Simulation summary

Within r2SCAN with HSE06 band edges, substitutional F on the O site in ScAlO3 perovskite (space group Pnma) (multiplicity 4, Wyckoff letter c, fractional position 0.46, 0.25, 0.62) (remark: further charges may be stable) is found to have a zero phonon line (hole capture at charge 0) of 5.61 eV, a relaxation energy (hole capture at charge 0) of 0.97 eV, a mean phonon energy (hole capture at charge 0) of 73 meV, a lower bound on the Huang Rhys factor (hole capture at charge 0) of 13.3, a classical barrier to nonradiative capture (hole capture at charge 0) of 5.55 eV and an emission peak if radiative (hole capture at charge 0) of 4.64 eV.
Within r2SCAN with HSE06 band edges, Rb on the Na site in Rb2NaAl6F21 (space group C2) (remark: By its imaginary polar vibration the perfect crystal would distort at 0 K, and these numbers are for the undistorted form) is found to have a zero phonon line (electron capture at charge +1) of 7.41 eV, a relaxation energy (electron capture at charge +1) of 2.65 eV, a mean phonon energy (electron capture at charge +1) of 64 meV, a lower bound on the Huang Rhys factor (electron capture at charge +1) of 41.5, a classical barrier to nonradiative capture (electron capture at charge +1) of 2.14 eV and an emission peak if radiative (electron capture at charge +1) of 4.76 eV.
Within r2SCAN+rVV10 with HSE06 band edges, substitutional Sb on the Sn site in Sr2SnS4 (space group Ama2) (remark: further charges may be stable) is found to have a zero phonon line (hole capture at charge -1) of 2.12 eV, a relaxation energy (hole capture at charge -1) of 1.05 eV, a mean phonon energy (hole capture at charge -1) of 16 meV, a lower bound on the Huang Rhys factor (hole capture at charge -1) of 65.5, a classical barrier to nonradiative capture (hole capture at charge -1) of 0.27 eV and an emission peak if radiative (hole capture at charge -1) of 1.06 eV.
Within r2SCAN with HSE06 band edges, substitutional S on the F site in tetragonal LaOF is found to have a zero phonon line (electron capture at charge 0) of 4.70 eV, a relaxation energy (electron capture at charge 0) of 1.04 eV, a mean phonon energy (electron capture at charge 0) of 45 meV, a lower bound on the Huang Rhys factor (electron capture at charge 0) of 23.1 and an emission peak if radiative (electron capture at charge 0) of 3.66 eV.
Within r2SCAN with HSE06 band edges, substitutional Mg on the Y site in Y2ZnS4 (space group Pnma) (4a (0, 0, 0)) is found to have a zero phonon line (electron capture at charge 0) of 2.91 eV, a relaxation energy (electron capture at charge 0) of 0.72 eV, a mean phonon energy (electron capture at charge 0) of 23 meV, a lower bound on the Huang Rhys factor (electron capture at charge 0) of 31.4, a classical barrier to nonradiative capture (electron capture at charge 0) of 1.67 eV and an emission peak if radiative (electron capture at charge 0) of 2.19 eV.
Interstitial Se in CdZn4Se5 (space group R3m) was studied in r2SCAN with HSE06 band edges, where its zero phonon line (electron capture at charge +1) equals 1.54 eV, its relaxation energy (electron capture at charge +1) equals 0.26 eV, its mean phonon energy (electron capture at charge +1) equals 24 meV, its lower bound on the Huang Rhys factor (electron capture at charge +1) equals 10.9, its classical barrier to nonradiative capture (electron capture at charge +1) equals 1.58 eV and its emission peak if radiative (electron capture at charge +1) equals 1.28 eV.
Within r2SCAN with HSE06 band edges, substitutional As on the Ge site in BaGeF6 (space group R-3m) is found to have a zero phonon line (hole capture at charge -1) of 5.07 eV, a relaxation energy (hole capture at charge -1) of 1.98 eV, a mean phonon energy (hole capture at charge -1) of 52 meV, a lower bound on the Huang Rhys factor (hole capture at charge -1) of 38.0, a classical barrier to nonradiative capture (hole capture at charge -1) of 1.20 eV and an emission peak if radiative (hole capture at charge -1) of 3.09 eV.
Mg vacancy in Mg2ZnTe3 (space group Cc) (site 4a at 0 0.08 0) was studied in r2SCAN+rVV10 with HSE06 band edges, where its zero phonon line (electron capture at charge -1) equals 1.57 eV, its relaxation energy (electron capture at charge -1) equals 0.34 eV, its mean phonon energy (electron capture at charge -1) equals 22 meV, its lower bound on the Huang Rhys factor (electron capture at charge -1) equals 15.4, its classical barrier to nonradiative capture (electron capture at charge -1) equals 1.11 eV and its emission peak if radiative (electron capture at charge -1) equals 1.23 eV.
Within r2SCAN with HSE06 band edges, Ca vacancy in CaCrO4 (space group I41/amd) is found to have a zero phonon line (electron capture at charge -1) of 1.73 eV, a relaxation energy (electron capture at charge -1) of 0.56 eV, a mean phonon energy (electron capture at charge -1) of 71 meV, a lower bound on the Huang Rhys factor (electron capture at charge -1) of 7.9, a classical barrier to nonradiative capture (electron capture at charge -1) of 0.61 eV and an emission peak if radiative (electron capture at charge -1) of 1.17 eV.
Substitutional Li on the Zn site in Zn2GeSiN4 (space group I-4) (multiplicity 2, Wyckoff letter c, fractional position 0, 0.5, 0.25) was studied in r2SCAN with HSE06 band edges (remark: further charges may be stable), where its zero phonon line (electron capture at charge 0) equals 3.27 eV, its relaxation energy (electron capture at charge 0) equals 0.67 eV, its mean phonon energy (electron capture at charge 0) equals 69 meV, its lower bound on the Huang Rhys factor (electron capture at charge 0) equals 9.7, its classical barrier to nonradiative capture (electron capture at charge 0) equals 2.51 eV and its emission peak if radiative (electron capture at charge 0) equals 2.60 eV.
Within r2SCAN with HSE06 band edges, a vacant O site in K4Na2Si6O15 (space group C2/c) (Wyck. 8f, x/a = 0.14, y/b = 0.11, z/c = 0.62) (remark: further charges may be stable) is found to have a zero phonon line (electron capture at charge +1) of 3.29 eV, a relaxation energy (electron capture at charge +1) of 1.61 eV, a mean phonon energy (electron capture at charge +1) of 69 meV, a lower bound on the Huang Rhys factor (electron capture at charge +1) of 23.2, a classical barrier to nonradiative capture (electron capture at charge +1) of 0.44 eV and an emission peak if radiative (electron capture at charge +1) of 1.68 eV.
Within r2SCAN with HSE06 band edges, a native O interstitial in ceria (CeO2) (space group Fm-3m) (remark: further charges may be stable) is found to have a zero phonon line (hole capture at charge -2) of 1.87 eV, a relaxation energy (hole capture at charge -2) of 0.56 eV, a mean phonon energy (hole capture at charge -2) of 42 meV, a lower bound on the Huang Rhys factor (hole capture at charge -2) of 13.4 and an emission peak if radiative (hole capture at charge -2) of 1.31 eV.
Within r2SCAN+rVV10 with HSE06 band edges, substitutional N on the Se site in BaSe2 (space group C2/c) is found to have a zero phonon line (hole capture at charge -1) of 1.14 eV, a relaxation energy (hole capture at charge -1) of 0.50 eV, a mean phonon energy (hole capture at charge -1) of 24 meV, a lower bound on the Huang Rhys factor (hole capture at charge -1) of 20.9, a classical barrier to nonradiative capture (hole capture at charge -1) of 0.21 eV and an emission peak if radiative (hole capture at charge -1) of 0.65 eV.
Within r2SCAN with HSE06 band edges, a vacant O site in Sn(SeO3)2 (space group P21/c) (4e (0.28, 0.16, 0.2)) is found to have a zero phonon line (electron capture at charge +1) of 2.86 eV, a relaxation energy (electron capture at charge +1) of 1.25 eV, a mean phonon energy (electron capture at charge +1) of 52 meV, a classical barrier to nonradiative capture (electron capture at charge +1) of 0.52 eV, an emission peak if radiative (electron capture at charge +1) of 1.61 eV and an emission width at 300 K (electron capture at charge +1) of 0.68 eV.
Substitutional F on the O site in Rb2Na3ReO6 (space group C2/m) (crystallographic site 4i, (x, y, z) = (0.3, 0, 0.67)) was studied in r2SCAN with HSE06 band edges (remark: further charges may be stable), where its zero phonon line (hole capture at charge 0) equals 2.18 eV, its relaxation energy (hole capture at charge 0) equals 0.93 eV, its mean phonon energy (hole capture at charge 0) equals 79 meV, its lower bound on the Huang Rhys factor (hole capture at charge 0) equals 11.8 and its emission peak if radiative (hole capture at charge 0) equals 1.25 eV.
Ru in an interstitial position in cubic Sc2O3 was studied in DD-RSH-CAM (remark: further charges may be stable), where its zero phonon line (hole capture at charge +1) equals 4.84 eV, its relaxation energy (hole capture at charge +1) equals 1.49 eV, its mean phonon energy (hole capture at charge +1) equals 68 meV, its lower bound on the Huang Rhys factor (hole capture at charge +1) equals 21.9, its classical barrier to nonradiative capture (hole capture at charge +1) equals 1.89 eV and its emission peak if radiative (hole capture at charge +1) equals 3.35 eV.
Within HSE06 hybrid DFT, O vacancy in Sr2GeO4 (space group P21/c) (site 4e at 0.33 0.75 0.31) (remark: further charges may be stable) is found to have a zero phonon line (electron capture at charge +1) of 3.12 eV, a relaxation energy (electron capture at charge +1) of 1.18 eV, a mean phonon energy (electron capture at charge +1) of 58 meV, a lower bound on the Huang Rhys factor (electron capture at charge +1) of 20.5, a classical barrier to nonradiative capture (electron capture at charge +1) of 0.79 eV and an emission peak if radiative (electron capture at charge +1) of 1.94 eV.
Substitutional Al on the Sn site in BaSnF6 (space group R-3) was studied in r2SCAN with HSE06 band edges (remark: further charges may be stable), where its zero phonon line (electron capture at charge 0) equals 4.51 eV, its relaxation energy (electron capture at charge 0) equals 2.68 eV, its mean phonon energy (electron capture at charge 0) equals 56 meV, its lower bound on the Huang Rhys factor (electron capture at charge 0) equals 48.1, its classical barrier to nonradiative capture (electron capture at charge 0) equals 0.31 eV and its emission peak if radiative (electron capture at charge 0) equals 1.83 eV.
Substitutional Ba on the Rb site in Rb2NaHoF6 (space group I4/m) was studied in r2SCAN with HSE06 band edges (remark: further charges may be stable), where its zero phonon line (hole capture at charge 0) equals 7.89 eV, its relaxation energy (hole capture at charge 0) equals 2.01 eV, its mean phonon energy (hole capture at charge 0) equals 30 meV, its lower bound on the Huang Rhys factor (hole capture at charge 0) equals 67.3, its classical barrier to nonradiative capture (hole capture at charge 0) equals 4.30 eV and its emission peak if radiative (hole capture at charge 0) equals 5.88 eV.
Within HSE06 hybrid DFT, substitutional C on the N site in sinoite (Si2ON2) is found to have a zero phonon line (electron capture at charge 0) of 3.89 eV, a relaxation energy (electron capture at charge 0) of 1.03 eV, a mean phonon energy (electron capture at charge 0) of 99 meV, a lower bound on the Huang Rhys factor (electron capture at charge 0) of 10.4, a classical barrier to nonradiative capture (electron capture at charge 0) of 1.99 eV and an emission peak if radiative (electron capture at charge 0) of 2.86 eV.
Within HSE06 hybrid DFT, W on the In site in In6WO12 (space group R-3) (remark: further charges may be stable) is found to have a zero phonon line (hole capture at charge +2) of 2.94 eV, a relaxation energy (hole capture at charge +2) of 1.06 eV, a mean phonon energy (hole capture at charge +2) of 65 meV, a classical barrier to nonradiative capture (hole capture at charge +2) of 0.82 eV, an emission peak if radiative (hole capture at charge +2) of 1.87 eV and an emission width at 300 K (hole capture at charge +2) of 0.67 eV.
Within r2SCAN with HSE06 band edges, substitutional F on the O site in Ba3ZnNb2O9 (space group P-3m1) (crystallographic site 6i, (x, y, z) = (0.17, 0.83, 0.68)) (remark: further charges may be stable) is found to have a zero phonon line (hole capture at charge 0) of 3.92 eV, a relaxation energy (hole capture at charge 0) of 0.86 eV, a mean phonon energy (hole capture at charge 0) of 77 meV, a lower bound on the Huang Rhys factor (hole capture at charge 0) of 11.2, a classical barrier to nonradiative capture (hole capture at charge 0) of 2.69 eV and an emission peak if radiative (hole capture at charge 0) of 3.05 eV.
Within r2SCAN with HSE06 band edges, a vacant O site in Ba2Hf3O8 (space group C2/m) (crystallographic position 8j, x/a = 0.09, y/b = 0.22, z/c = 0.89) is found to have a zero phonon line (hole capture at charge +1) of 3.37 eV, a relaxation energy (hole capture at charge +1) of 1.04 eV, a mean phonon energy (hole capture at charge +1) of 47 meV, a lower bound on the Huang Rhys factor (hole capture at charge +1) of 22.3, a classical barrier to nonradiative capture (hole capture at charge +1) of 1.30 eV and an emission peak if radiative (hole capture at charge +1) of 2.33 eV.
As on S's site in Ba3ThSe5S2 (space group Imm2) was studied in r2SCAN+rVV10 with HSE06 band edges, where its zero phonon line (electron capture at charge 0) equals 1.32 eV, its relaxation energy (electron capture at charge 0) equals 0.46 eV, its mean phonon energy (electron capture at charge 0) equals 21 meV, its lower bound on the Huang Rhys factor (electron capture at charge 0) equals 22.5, its classical barrier to nonradiative capture (electron capture at charge 0) equals 0.40 eV and its emission peak if radiative (electron capture at charge 0) equals 0.86 eV.